Computed values

RPBE gives ThVN₂(103) in Pnma a RPBE adsorption energy of C of 1.91 eV.
RPBE gives Nb₃O in R-3c a RPBE adsorption energy of C of 0.04 eV.
RPBE predicts that MgPt₄Ag(131) in Cmmm has a RPBE adsorption energy of C of 2.24 eV.